PET-OMat-S (machine-learned potential) gives orthorhombic lead tin sulfide (Pb3SnS4) in Cmmm (at 1.5 GPa) a V/N of 25.8 Å³/atom.
r2SCAN meta-GGA predicts that triclinic PdP3O9 in P-1 (300 K) has a κ_lat of 4.7 W/m-K, a lattice contribution to thermal conductivity in the isotopically pure limit of 4.7 W/m-K, a phonon thermal conductivity κ_ph in grains of size 100 nm of 3.2 W/m-K, a thermal diffusivity due to phonons of 2.5 mm²/s, an isochoric heat capacity Cv of 1.85 MJ/(m³ K) and an anharmonic phonon line width in % of frequency (heat-capacity-weighted average) of 1.6.
r2SCAN+rVV10 gives recoil-free γ-ray resonance absorption by iridium-193 in monoclinic IrLa4Te2Se in P2/m an isomeric shift of iridium referred to Ir metal of 3.47 mm/s.
r2SCAN meta-GGA gives Zr10WSb5 in I422 a worst-axis ρ_0λ of 52.1 ×10⁻¹⁶ Ω m².
r2SCAN+rVV10 gives rhombohedral Y8Ge3BiTe4 in R-3m a 5p-projected local density of states at the Fermi level per eV per tellurium atom of 0.038.
SCAN gives orthorhombic potassium magnesium tin phosphide (K2Mg3SnP4) in C222 a calculated electronic band gap of 1.33 eV.
r2SCAN with HSE06 band edges gives a Nb-for-Ti substitution in monoclinic zirconium titanium oxide (ZrTiO4) in P2/c (remark: further charges may be stable) a number of unpaired electrons in the +1 charge state of 0.00 and a number of unpaired electrons in the 0 charge state of 1.
r2SCAN meta-GGA predicts that tetragonal Zn2Rh2CoFeTa2 in P-4m2 has a net spin moment of 0.03 Bohr magnetons per atom.
r2SCAN meta-GGA predicts that Au2SnAs in R-3m has a N(E_F) with SOC of 0.42 per eV per atom.
r2SCAN+U predicts that Cd2Mn(PO4)2 in P-1 has an energy above the hull (EAH) of 21 meV per atom and a density of 4.67 g/cm3.
r2SCAN+rVV10 predicts that a vertical tungsten disulfide/hafnium diselenide heterostructure of monolayers has an interlayer binding energy of 15.8 meV/Å^2, an interface spacing of 3.41 Å and an interface dipole energy of -0.0273 eV.
HSE06 hybrid DFT gives monoclinic rubidium chromium oxide (RbCr5O8) in C2/m a largest sphere-integrated Cr moment magnitude of 2.46 μ_B.